Ni9PdSn2 (space group P4/mmm) | DFT-r2SCAN (remark: another spin order may be lower) | magnetic moment 3.28 μB per formula unit
CoMn2O3 (space group P-3m1) | DFT-HSE06 | magnetic moment 0.00 μB per formula unit
Cd2EuAs2 (space group P-3m1) | DFT-r2SCAN | magnetic moment 6.99 μB per formula unit
ZnCaSi5As (space group P-3m1) | DFT-r2SCAN | magnetic moment 0.00 μB per formula unit
NbHf2TiO8 (space group P2) | RPBE (remark: another spin order may be lower) | magnetic moment 0.87 μB per formula unit
Ga3Zn4MnY2 (space group P-4m2) | PBEsol+SOC (remark: another spin order may be lower) | magnetic moment 3.66 μB per formula unit
W2HfO6 (space group P21/c) | DFT-r2SCAN | magnetic moment 0.00 μB per formula unit
Ni8Te (space group I4/mmm) | DFT-r2SCAN | magnetic moment 4.04 μB per formula unit